Computed values

Compound & Symmetry & Method & Result \\
\hline
ZrTi$_{3}$P$_{2}$Se$_{4}$ & Pm & rVV10 & volume 20.5 Å³ per atom \\
monolayer ZnPS$_{3}$ stacked on monolayer In2Se3-up & - & HSE06 with r2SCAN's spin-orbit shift & computed lower sheet's gap 1.50 eV; computed upper sheet's gap 3.43 eV \\
In$_{0.25}$Al$_{0.625}$Ga$_{0.125}$N–GaN heterointerface, coherently strained to (0001)-oriented ZnO & - & HSE06 with spin–orbit coupling & computed first layer's gap 3.337 eV; computed second layer's gap 3.036 eV \\
Tl2MnI2Br2 & C2/m & r2SCAN+U+rVV10 & mean electron effective mass 0.71 electron masses \\
Rb$_{2}$Ni$_{3}$O$_{7}$ & P-1 & r2SCAN+U+rVV10 & computed least direct gap 1.32 eV \\
Mn$_{2}$Ni & I4$_{1}$/amd & r2SCAN & mean Bader basin volume (Mn) 12.1 Å³; mean Bader basin volume (Ni) 13.7 Å³ \\
La$_{2}$Y$_{3}$Ni$_{2}$ & C2/m & r2SCAN & elastic constant (C11) 71.3 GPa; elastic constant (C12) 27.5 GPa; elastic constant (C13) 27.1 GPa; elastic constant (C22) 81.6 GPa; elastic constant (C23) 20.7 GPa; elastic constant (C33) 67.9 GPa \\
Cu$_{2}$CdSiTe$_{2}$S$_{2}$ & C2 & r2SCAN & electron Frohlich coupling 0.246; electron polaron binding 6.6 meV; electron polaron mass 0.16 m_e; hole Frohlich coupling 0.445; hole polaron binding 12 meV; hole polaron mass 0.38 m_e \\